Calculated properties

Q: What does DFT-HSE06 give for Zr3PdZn8 (Cm, No. 8)?
A: The density of states within about 0.4 eV of the Fermi energy is 0.448 states/eV per atom.

Task: estimate the DFT-PBEsol result for Ta_Ti (12-fold site) in Ti5Se4 (I4/m, No. 87) (site fraction 1/15).
Answer: density of states within about 0.4 eV of the Fermi energy 0.682 states/eV per atom